Calculated properties

Crystal & Space group & System & Method & Remark & Result \\
\hline
CuAl2AsSe2 & I-4m2 & - & r2SCAN & - & volume 22.0 Å³/atom \\
Sr2RuH6 & Fm-3m & 99Ru Mössbauer spectrum & r2SCAN & - & isomer shift against Ru metal (Ru) -0.20 mm/s; quadrupole coupling (Ru) 0.00 mm/s \\
CsK2OCl & P4/mbm & - & MACE-MPA-0+D3(BJ) (machine-learned potential) & - & bulk modulus 24 GPa \\
2D heterostructure WTeSe/BiTeI & - & - & r2SCAN+rVV10 & unreliable, as it has next to no gap & binding energy 13.34 meV/Å²; spacing 3.61 Å \\
ZnO-Ga2O3-SiO2 glass (23.5 mol% Ga2O3 and 12.3 mol% SiO2, balance ZnO) & - & - & r2SCAN+rVV10 & a learned potential made the glass & density 5.06 g/cm³ \\
AgCuGa2Se4 & I-42m & - & PBEsol & without LO-TO splitting & highest zone-center phonon frequency 255 cm-1 \\
CuN4O10 & P21/m & - & r2SCAN+rVV10 & - & electron mass (along b) 12 m_e \\
TlPuF4 & P4/mmm & - & r2SCAN shifted to the HSE06 gap & - & refractive index at 589 nm (across c) 1.73; refractive index at 589 nm (along c) 1.72 \\
Hf2MoAg & P4/mmm & - & r2SCAN & - & states at Fermi level with spin-orbit coupling 0.74 per eV per atom \\
NiO2F & P-1 & - & r2SCAN+U+rVV10 & - & log moment slope with log volume 0.14; hydrostatic bulk modulus 26.1 GPa \\
Bi6ZnO7(PO4)2 & C2 & O vacancy, site 4c at 0.03 0.23 0.16 & r2SCAN with HSE06 band edges & further charges may be stable & transition level above valence band (+2/0) 2.83 eV; transition level below conduction band (+2/0) 1.23 eV \\
CrFe2Ir3 & Cmmm & - & r2SCAN & - & mean Bader basin volume (Cr) 9.4 Å³; mean Bader basin volume (Fe) 9.5 Å³; mean Bader basin volume (Ir) 17.3 Å³ \\